First-principles data

At the r²SCAN level, rhombohedral MgAl2ZrN4 (space group R-3m, #166) shows a D_calc of 4.19 g cm⁻³, a decomposition energy (negative if stable) of 187 meV/atom and a cohesion energy of 5.65 eV per atom.
According to HSE, cubic Fr2MoAgI6 (space group Fm-3m, #225) has a D_calc of 5.704 g cm⁻³, a mean NN distance of 3.120 Å, an a of 11.80 Å and an average nearest-neighbor distance at the 2-coordinate I site of 2.950 Å.
According to r²SCAN, amorphous Ni59Al22Nb12W7 alloy (remark: a learned potential made the glass) has a material density of 8.554 g cm⁻³ and a formation energy E_f of -0.237 eV per atom.
According to r²SCAN, FeCoNiCu (space group Pmmm) has a D_calc of 8.81 g cm⁻³, a decomposition energy (negative if stable) of 134 meV/atom, a cohesion energy of 4.46 eV per atom and a total DOS at the Fermi energy of 0.59 per eV per atom.
At the r2SCAN+rVV10 level, Cs3NbCl8 (space group P63mc) shows a D_calc of 3.32 g cm⁻³, a decomposition energy (negative if stable) of 46 meV/atom and a cohesion energy of 3.61 eV per atom.
At the r²SCAN level, orthorhombic Ca3AlNSb2 (space group Immm, #71) shows a D_calc of 4.153 g cm⁻³, a mean NN distance of 2.552 Å, an a of 4.185 Å, a unit cell dimension b of 4.784 Å, a unit-cell edge length c of 16.17 Å and an average nearest-neighbor distance at the 2-coordinate Al site of 2.092 Å.
At the r²SCAN level, Na7Sr8Mg9 (space group P-3m1) shows a D_calc of 2.09 g cm⁻³, a decomposition energy (negative if stable) of 24 meV/atom, a cohesion energy of 1.59 eV per atom and a total DOS at the Fermi energy of 0.65 per eV per atom.
According to r²SCAN, Rb4Ta3NbO12 (space group Im-3m) has a D_calc of 7.393 g cm⁻³, a mean NN distance of 2.183 Å, an a of 8.069 Å and an average nearest-neighbor distance at the 12-coordinate Rb site of 2.853 Å.